DFT results

Task: estimate the r2SCAN+rVV10 result for AsLaTe (space group P21/m).
Answer: unit cell volume 349.2 Å³ and number of atoms in the cell 12

Q: What does r2SCAN+D3(BJ) give for BrFILa (space group R3m)?
A: The unit cell volume (hexagonal axes, 12 atoms) is 350.4 Å³.

Q: What does r2SCAN give for CsLiS3Ti (space group Cmcm)?
A: The unit cell volume (24 atoms) is 578.4 Å³.

Task: estimate the optB86b-vdW result for LiTa2B2N2 (space group R-3m).
Answer: unit cell volume (hexagonal axes, 21 atoms) 206.6 Å³

Q: What does PBE+D3(BJ) give for F8HfTi (space group P2)?
A: The unit cell volume is 147.1 Å³ and the number of formula units Z is 1.

Q: What does HSE06 give for Ag3AuTi4Zr4 (space group I4mm)?
A: The unit cell volume (Z = 2) is 458.2 Å³.

Q: What does PBEsol give for Al3GaN3P (space group Pm)?
A: The unit cell volume (8 atoms) is 100.6 Å³.

Task: estimate the vdW-DF3-opt2 result for BIn3N4 (space group P-43m).
Answer: unit cell volume (8 atoms) 100.5 Å³

Task: estimate the SevenNet-l3i5+D3(BJ) (machine-learned potential) result for AuBr5K2 (space group C2/m).
Answer: unit cell volume (Z = 2) 516.2 Å³

Q: What does PBEsol give for HgMn3Te4 (space group P1)?
A: The unit cell volume (Z = 1) is 241.8 Å³ and the volume per atom is 30.22 Å³.

Q: What does r2SCAN+D3(BJ) give for HfS3SnTe (space group P3m1)?
A: The unit cell volume (6 atoms) is 150.4 Å³.

Q: What does r2SCAN give for YAgAl (space group Pnma)?
A: The unit cell volume is 257.2 Å³ and the number of atoms in the cell is 12.

Task: estimate the r2SCAN result for CoSnO3 (space group R3c).
Answer: unit cell volume (hexagonal axes, 30 atoms) 336.0 Å³

Task: estimate the rev-vdW-DF2 result for PdCl2 (space group C2/m).
Answer: unit cell volume 141.1 Å³, number of atoms in the cell 6 and volume per atom 23.52 Å³

Q: What does r2SCAN+rVV10 give for Cd10F4O4P2S9 (space group P-4)?
A: The unit cell volume (29 atoms) is 593.6 Å³ and the volume per atom is 20.47 Å³.

Q: What does r2SCAN give for F11NaTiZr2 (space group C2/m)?
A: The unit cell volume is 440.1 Å³, the number of formula units Z is 2 and the volume per atom is 14.67 Å³.

Task: estimate the PET-OMAD-S (machine-learned potential) result for As3CuMg4 (space group P-6m2).
Answer: unit cell volume (8 atoms) 168.8 Å³

Task: estimate the PBEsol result for CrLa31 (space group Pm-3m).
Answer: unit cell volume (Z = 1) 1051 Å³

Task: estimate the r2SCAN+rVV10 result for BiIn3Te (space group P3m1).
Answer: unit cell volume 175.5 Å³ and number of atoms in the cell 5

Q: What does PBEsol give for ZnGeN2 (space group P21/c)?
A: The unit cell volume (16 atoms) is 190.7 Å³.

Task: estimate the r2SCAN result for PtRhRuV (space group Pmmm).
Answer: unit cell volume 55.00 Å³ and number of formula units Z 1

Task: estimate the PET-OMat-S (machine-learned potential) result for Ge2SrTe3 (space group P-3m1).
Answer: unit cell volume (Z = 1) 185.3 Å³ and volume per atom 30.88 Å³

Task: estimate the PBEsol result for diiron silicide (space group P-3m1).
Answer: unit cell volume 62.37 Å³, number of atoms in the cell 6 and volume per atom 10.39 Å³

Task: estimate the vdW-DF3-opt1 result for AsCu2PPt2S4 (space group Cm).
Answer: unit cell volume 338.9 Å³ and number of formula units Z 2